Calculated properties

Task: estimate the r2SCAN meta-GGA result for Rh2AuGe4 (space group R-3m).
Answer: DOS at the Fermi level 0.41 per eV per atom

Task: estimate the r2SCAN meta-GGA result for a (310)-oriented Hg2CdTe2S surface (space group Cmc2_1).
Answer: γ_surf 0.2 J/m²

Task: estimate the r2SCAN+rVV10 result for Hg4Br (space group C2/m).
Answer: average Bader charge of Hg 0.13 e and average Bader charge of Br -0.53 e

Task: estimate the r2SCAN meta-GGA result for CsNa3Pa4O12 (space group Im-3).
Answer: electric field gradient Vzz at Cs 0.00 ×10²¹ V/m², electric field gradient Vzz at Na 1.77 ×10²¹ V/m², Na quadrupolar asymmetry parameter ηQ 0.13, magnitude of e²qQ/h at the Na site 4.46 MHz, highest pure quadrupole resonance frequency of sodium 2.24 MHz and electric field gradient Vzz at Pa 18.7 ×10²¹ V/m²

Q: What does LDA+U+SOC give for Sc2Ni2Te (space group P-6m2) (on the lattice of Y2Ni2Te)?
A: The electronic density of states near the Fermi level (within about 0.2 eV) is 1.305 states/eV per atom, the highest spin moment of any atom is 0.082 μB and the maximum absolute local orbital moment is 0.011 μB.

Task: estimate the r2SCAN meta-GGA result for a (100)-oriented tetragonal arsenic pentoxide surface (top layer O, then O and As, from the bulk band edges).
Answer: E_vac − E_CBM 7.4 eV

Task: estimate the r2SCAN+rVV10 result for C13H11ClF2N2O3 (space group P-1).
Answer: effective mass of electrons in the [110] direction 1.1 m₀ and electron effective mass along an axis tilted 19 degrees from [1−10] 27 m₀

Q: What does r2SCAN meta-GGA give for BaNiGa2 (space group Cmcm) (remark: metallic, and in good metals electrons carry most of the heat)?
A: The bulk/shear modulus ratio is 2.06, the longitudinal wave velocity is 3.91 km/s, the transverse speed of sound is 2.12 km/s, the average sound velocity is 2.36 km/s, the Debye temperature (ΘD) is 252 K and the amorphous limit of the lattice thermal conductivity is 0.58 W/(m·K).

Q: What does r2SCAN meta-GGA give for LaAu5Ge2 (space group Immm)?
A: The La 5d partial density of states at the Fermi level per eV per La atom is 0.58, the La 4f partial density of states at the Fermi level per eV per La atom is 0.10, the Au 5d partial density of states at the Fermi level per eV per Au atom is 0.097, the Ge 4s partial density of states at the Fermi level per eV per Ge atom is 0.053 and the Ge 4p partial density of states at the Fermi level per eV per Ge atom is 0.40.

Q: What does r2SCAN+rVV10 give for a (0001)-oriented Na4CdP2 surface (space group R-3m) (top layer Na, then P)?
A: The γ_surf is 0.3 J/m².

Q: What does r2SCAN meta-GGA give for NH4GdP4O12 (space group C2/c)?
A: The avg. Bader vol. (N) is 15.4 Å^3, the avg. Bader vol. (H) is 2.6 Å^3, the avg. Bader vol. (Gd) is 14.0 Å^3, the avg. Bader vol. (P) is 2.8 Å^3 and the avg. Bader vol. (O) is 15.8 Å^3.

Task: estimate the r2SCAN+U result for Sr2CeMnO6 (space group P2_1/c).
Answer: b-axis electron effective mass 6.4 m₀, electron effective mass at 5° from the a axis 15 m₀ and electron effective mass me* at 5° from the (001) normal 23 m₀

Q: What does r2SCAN meta-GGA give for Ca2CuCoN2 (space group Pmmm) (at 300 K)?
A: The upper cut-off frequency enclosing 50% of the integrated spectral thermal conductivity κ(ω) for 100 nm grains is 141 cm^-1 and the upper cut-off frequency enclosing 90% of the integrated spectral thermal conductivity κ(ω) for 100 nm grains is 301 cm^-1.

Task: estimate the r2SCAN meta-GGA result for ScZrRuPd (space group F-43m).
Answer: C_abs/V of a small sphere in water (400–700 nm) 17 μm²/μm³ and C_abs/V of a small sphere in water (700–1350 nm) 5.5 μm²/μm³

Task: estimate the r2SCAN+rVV10 result for Fr2TlAuCl6 (space group Fm-3m).
Answer: electric field gradient Vzz at Fr 0.00 ×10²¹ V/m², electric field gradient Vzz at Tl 0.00 ×10²¹ V/m², electric field gradient Vzz at Au 0.00 ×10²¹ V/m², electric field gradient Vzz at Cl 19.3 ×10²¹ V/m², Cl quadrupolar asymmetry parameter ηQ 0.00 and magnitude of e²qQ/h at the Cl site 38.0 MHz

Q: What does MACE-MPA-0 (machine-learned potential) give for SrPdAs2O6 (space group R3m)?
A: The Hill-averaged shear modulus GH is 17.01 GPa, the Young's modulus (Voigt–Reuss–Hill average) is 46.25 GPa, the νH is 0.359, the aggregate compressional wave velocity VP is 4.283 km/s, the polycrystalline transverse sound velocity is 2.009 km/s and the θD^el is 260.2 K.